With r2SCAN, we obtain for Y4RhGa3 (Pmm2) a cell volume (8 atoms) of 185.6 Å³. With r2SCAN, we obtain for Zr5FePb3 (P63/mcm) a cell volume (18 atoms) of 395.3 Å³. Calculations on SiS2 (I4/mcm) with r2SCAN+D3(BJ) yield a cell volume of 311.4 Å³ and a number of formula units Z of 4. With PBEsol, we obtain for Sr2PdCd (P4/mmm) a cell volume of 110.9 Å³ and a number of formula units Z of 1. Calculations on TaMn2Ga (P4/mmm) with MS0 (remark: doubtful: it relaxed to a cell whose proportions differ from the given one's by over 8%) yield a cell volume of 52.81 Å³ and a number of atoms in the cell of 4. With r2SCAN, we obtain for GeRuSiO6 (P-31m) a cell volume of 159.3 Å³, a number of atoms in the cell of 18 and a volume per atom of 8.850 Å³. Calculations on MgZnIn4Ge2N8 (Pc) with r2SCANh yield a cell volume of 426.2 Å³, a number of atoms in the cell of 32 and a volume per atom of 13.32 Å³. With vdW-DF-cx, we obtain for marcasite-type FeSe2 (Pnnm) a cell volume of 96.96 Å³ and a number of formula units Z of 2. With PBE, we obtain for Ti2C (Fd-3m) a cell volume (Z = 16) of 644.1 Å³ and a volume per atom of 13.42 Å³. Calculations on AgGa2As (P1) with r2SCAN+rVV10 yield a cell volume of 1597 Å³ and a number of formula units Z of 20. Calculations on Na2H2S3O10F2 (P2/c) with r2SCAN+rVV10 yield a cell volume (Z = 2) of 479.9 Å³ and a volume per atom of 12.63 Å³. Calculations on PbGeSi4N8 (Pm) with r2SCAN yield a cell volume (14 atoms) of 165.2 Å³.